Ag2SO3 (P21/c), Na on Ag's site, site 4e at 0.07 0.02 0.2, in the growth that favours it most; r2SCAN with HSE06 band edges; defect formation enthalpy with the Fermi energy at midgap 0.74 eV
WNb2Ta3 (No. 74); r2SCAN; width of the photon-energy range with hyperbolic dispersion 0.00 eV; average interband dielectric loss factor ε″ over the 800–2500 nm band 18
sapphire (Al2O3), Ca_Al-N_O; HSE06 (remark: Ca_Al–N_O(+4) can rearrange into a lower defect; Ca_Al–N_O(+4) may not be converged; the host may rearrange around Ca_Al–N_O(+4)); metastable (4+/3+) charge transition level above the VBM 0.63 eV; metastable (4+/3+) charge transition level below the CBM 7.48 eV
PtBa3O6 (No. 12); r2SCAN; NN Pt–O separation 1.94 Å; NN Ba–O separation 2.54 Å
Na3NbOF6 (P212121); r2SCAN shifted to the HSE06 gap; direct absorption onset at α = 1 μm⁻¹ 7.23 eV; theoretical blueshift of the absorption onset from the bandgap 0.01 eV; direct absorption onset at α = 10 μm⁻¹ 7.23 eV; direct absorption coefficient at 589 nm 0.00 per μm; η_max of an ideal 0.5 μm thick solar cell (direct transitions only) 0.0 %
Mn3Rb2CsCl9 (No. 166); r2SCAN+U+rVV10; electron effective mass m* 6.20 m_e
Ti4K2O9 (No. 12); r2SCAN; average volume per atom 13 A^3/atom
CdVCe2As2O2 (No. 115); r2SCAN; n(Ce 5d) per atom summed over filled states 1.4; cerium 5d band centre (filled states only, Fermi level at zero) -4.76 eV; n(Ce 4f) per atom summed over filled states 1.2; n(V 3d) per atom summed over filled states 3.9; vanadium 3d band centre (filled states only, Fermi level at zero) -1.50 eV
ZnO (No. 186), Li_i defect, defect formation energy minimized over growth conditions; r2SCAN with HSE06 band edges; defect formation enthalpy with the Fermi energy at midgap -0.51 eV
Ni6TbGe4 (No. 166); r2SCAN, Reuss's bound at 300 K; BR (300 K, r2SCAN) 138.9 GPa
Fm-3m Cu(100) on Cmc21 Si2N2O(110); r2SCAN+rVV10 (remark: this method failed a lab check: work of separation); work of separation (WoS) 1.93 J/m^2
2H-Ge, uniaxial strain ε = +2% along [1-100]; optB88-vdW; strain energy 3.083 meV/atom; σ (uniaxial, tension positive) 2.096 GPa
YCa2SbO6 (No. 7); r2SCAN (remark: signs depend on the cell's orientation); piezoelectric constant e31 -1.00 C m⁻²; piezoelectric constant e32 -0.67 C m⁻²; piezoelectric constant e33 -0.08 C m⁻²; piezoelectric constant e35 -0.72 C m⁻²
Cr2P4O13 (No. 14), for T = 300 K; r2SCAN+U; lattice thermal conductivity κL 2.8 W/m-K; isotopically pure lattice thermal conductivity 2.8 W/m-K; lattice thermal conductivity κL for 100 nm grains 2.3 W/m-K; phonon thermal diffusivity 1.3 mm²/s; volumetric specific heat at constant volume 2.15 MJ/(m³ K); heat-capacity-weighted relative anharmonic linewidth (% of phonon frequency) 1.7
Nb2CoSrN4 (No. 63); r2SCAN; maximum ρλ over the transport axes 297 ×10⁻¹⁶ Ω m²
EuLiP4O12 (No. 15), for T = 300 K; r2SCAN; median phonon MFP for thermal transport 27 nm; median group speed of heat-conducting phonon modes 2.8 km/s; median phonon scattering time for heat-carrying modes 8.5 ps